With r²SCAN+rVV10, we obtain for In2S3 in No. 60 a unit cell volume of 427.4 Å³, a number of atoms in the cell of 20 and a volume per atom of 21.37 Å³. With r²SCAN+U, we obtain for MoCdTlF7 in No. 63 a cell volume of 623.2 Å³, a number of formula units Z of 4 and a volume per atom of 15.58 Å³. With HSE, we obtain for Cd2BaCs2Se4 in No. 12 a conventional cell volume of 650.4 Å³ and a number of formula units Z of 2. With r²SCAN, we obtain for TaLaF8 in No. 111 a conventional cell volume (Z = 1) of 124.8 Å³. Calculations on TlHf3C in No. 221 with r²SCAN+rVV10 yield a cell volume V of 90.50 Å³, a number of atoms in the cell of 5 and a volume per atom of 18.10 Å³. With GGA-PBE, we obtain for hexagonal close-packed Mg a cell volume (2 atoms) of 45.74 Å³. With SevenNet-0 (machine-learned potential), we obtain for Ru3Mn in No. 59 a unit-cell volume of 107.1 Å³ and a number of atoms in the cell of 8. Calculations on Ni2ZrSi2 in No. 139 with OFR2 yield a unit-cell volume (10 atoms) of 134.5 Å³. With r²SCAN, we obtain for TaLi2N2F in No. 59 a unit-cell volume of 116.8 Å³, a number of atoms in the cell of 12 and a volume per atom of 9.730 Å³. Calculations on Ga2STe2 in No. 8 with r²SCAN yield a volume of the conventional unit cell of 292.5 Å³ and a number of atoms in the cell of 10. With r²SCAN, we obtain for V5Ru in Cmmm a conventional cell volume (12 atoms) of 157.7 Å³. With r²SCAN, we obtain for Pt6Co2Fe in No. 12 a volume of the conventional unit cell (18 atoms) of 256.3 Å³.